First-principles data

1. CsRbCaH4 (space group #107), +1.5% shear deformation between [100] and [001]: hybrid DFT (HSE06) calculated direct gap E_g,dir 4.192 eV
2. CdIn2SiO6 (space group #146): r²SCAN+D3(BJ) conduction-band effective mass 0.23 m₀
3. Sr2PdZn2 (space group Amm2): DFT (r2SCAN) product of resistivity and electron mean free path along the least favourable axis 19.0 ×10⁻¹⁶ Ω m²
4. U2AsON (space group #156): DFT (r2SCAN) product of resistivity and electron mean free path along the least favourable axis 178 ×10⁻¹⁶ Ω m², degree of transport spin polarisation 100 %
5. Er2Al3Ge4 (space group #64): DFT (r2SCAN) bulk modulus B 84 GPa
6. TiPdSi (space group #62): DFT (r2SCAN) (remark: metallic, and in good metals electrons carry most of the heat) K/G 1.90, longitudinal elastic wave velocity (v_l) 6.66 km/s, shear sound velocity 3.71 km/s, v_m 4.13 km/s, Debye temperature 502 K, κ_min 1.3 W m⁻¹ K⁻¹
7. Bi3Sb2Te (space group #164): DFT (LDA) V/N 31 Å³/atom
8. C26H22Br2N2O4 (space group #2): r²SCAN+rVV10 abs(C_Q) for Br 546 MHz, highest nuclear quadrupole resonance frequency of bromine 273 MHz
9. CuHg(SeO3)2 (space group P21/c): r²SCAN+U O 2p electron count per atom (filled states) 4.9, VBM-referenced center of mass of the occupied O 2p partial DOS -2.85 eV
10. CaMn2(P2O7)2 (space group #1): r²SCAN+U E above hull 86 meV/atom, D_calc 3.10 g/cm^3
11. MgTi2Ta (space group #65): PET-MAD-S 1.6 (machine-learned potential) (remark: doubtful: it relaxed to a cell whose proportions differ from the given one's by over 8%) lowest optical-branch frequency at the BZ center (negative for an imaginary mode) 72.24 cm^-1
12. La2IrAgIn (space group P21/m): DFT (r2SCAN) product of resistivity and electron mean free path along the least favourable axis 37.1 ×10⁻¹⁶ Ω m²
13. Ba3Mg2Sb4 (space group C2/m): r²SCAN+rVV10 CIELAB lightness L* 67, CIELAB a* 0.00, yellowness (b*) -4, CIELAB chroma 4
14. BaGa2Te4 (space group Cccm): r²SCAN+rVV10 electron DOS mass m_de 0.25 m₀, electron effective density of states (Nc) at 300 K 3.2e+18 cm⁻³, ΔE to next CB 1.34 eV, effective hole mass 0.77 m₀, hole DOS effective mass 2.2 m₀, VB effective density of states at 300 K 8.1e+19 cm⁻³
15. GaAsO4 (space group #82): r²SCAN shifted to the HSE06 gap index of refraction at 589 nm for light polarized perpendicular to the c-axis 1.62, n (E ∥ c, λ = 589 nm) 1.60
16. YCrRu (space group #74): DFT (r2SCAN) bulk modulus B 113 GPa
17. C6H4Cl2N2O (space group C2/c): r²SCAN with spin–orbit coupling spin-splitting energy ΔE (VB) 0.00 meV, linear spin-splitting coefficient for holes 0.00 eV Å, CB spin splitting 0.00 meV, conduction band spin splitting parameter α_c 0.00 eV Å
18. Sr2CrCl6 (space group #14): hybrid DFT (HSE06) maximum absolute local magnetic moment on Cr (atomic-sphere integration) 3.43 Bohr magnetons
19. La6InBi2Te3 (space group #12): r²SCAN+rVV10 product of resistivity and electron mean free path along the least favourable axis 48.6 ×10⁻¹⁶ Ω m²
20. Sc2O2(SeO3) (space group #14): r²SCAN with spin–orbit coupling spin-splitting energy ΔE (VB) 0.00 meV, linear spin-splitting coefficient for holes 0.00 eV Å, CB spin splitting 0.00 meV, conduction band spin splitting parameter α_c 0.00 eV Å
21. moganite (SiO2) (space group C2/c), holes: HSE06 with spin–orbit coupling (remark: The holes are so heavy that they may hop rather than move in bands, which the calculation assumes) Seebeck coefficient S at T = 900 K and doping concentration 1e+18 cm⁻³ 881 μV K⁻¹, Seebeck coefficient S at T = 900 K and doping concentration 1e+19 cm⁻³ 683 μV K⁻¹, Seebeck coefficient S at T = 900 K and doping concentration 1e+20 cm⁻³ 484 μV K⁻¹, Seebeck coefficient S at T = 900 K and doping concentration 1e+21 cm⁻³ 286 μV K⁻¹
22. Nb4AlC2 (space group Cmcm): DFT (r2SCAN) ħω_p (intraband, unscreened) 3.39 eV, smallest principal Drude plasma energy ħω_p 2.59 eV, lowest plasmon energy 21.48 eV, solar absorptance of an opaque sample 45 %, daylight transmission at 10 nm thickness 23 %, hyperbolic spectral bandwidth Δ(ħω) 0.00 eV
23. UOBr3 (space group #136): r²SCAN+rVV10 effective mass of conduction electrons within the a–b plane 28 m₀
24. TiW3 (space group #225), temperature: 300 K: DFT (r2SCAN) (remark: metallic, and in good metals electrons carry most of the heat; the lattice part leaves out scattering by electrons, so may be too high) κ_el at 300 K from the Wiedemann–Franz relation 97 W m⁻¹ K⁻¹, phonon thermal conductivity 66 W m⁻¹ K⁻¹, κ_lat without phonon-isotope scattering 69 W m⁻¹ K⁻¹, κ_L at 100 nm grain size 25 W m⁻¹ K⁻¹, phononic thermal diffusivity 27 mm²/s, ρc_v 2.45 MJ/(m³ K), anharmonic linewidth/frequency (heat-capacity-weighted, %) 0.16